DFT results

## Ti3Ni (Pm-3n)
LDA results
remark: doubtful: it includes the strain energy of another functional's geometry
energy of formation: -0.23 eV/atom

## ordered In0.75Al0.25P0.25As0.75 (Pmm2), 2 GPa
r2SCAN+SOC results
computed smallest direct gap: 0.861 eV

## RuPt (R-3m)
vdW-DF3-opt1 results
volume: 14.4 Å³/atom

## NbFe4B2 (Cmmm)
r2SCAN results
mean Bader basin volume (Nb): 12.3 Å³
mean Bader basin volume (Fe): 10.7 Å³
mean Bader basin volume (B): 9.4 Å³

## Ca2GaSn4 (I4/mmm)
r2SCAN results
unscreened plasma energy of free electrons: 5.51 eV
least unscreened plasma energy over polarisations: 3.41 eV
lowest plasmon: 12.77 eV
plasmonic quality −ε1/ε2 at 633 nm: 1.4
sunlight absorbed by an opaque piece: 24 %
daylight through a 10 nm film: 27 %

## Cs3Bi2PuTe6 (C2/m)
r2SCAN+rVV10 results
nearest neighbours (Bi–Te): 3.16 Å
nearest neighbours (Pu–Te): 3.17 Å
nearest neighbours (Cs–Te): 3.78 Å

## TiWAl (I4mm)
PBEsol results
remark: without LO-TO splitting
top optical phonon: 341 cm-1

## gallium nitride (P63mc), bromine diffusing interstitially, wurtzite, singly negative
HSE06 results
migration barrier (in all three dimensions): 1.31 eV